BaPdPtAu3 (P-6m2) / r2SCAN / optical reflectivity R at 450 nm 48 % / optical reflectivity R at 550 nm 48 % / optical reflectivity R at 633 nm 53 % / optical reflectivity R at 650 nm 55 %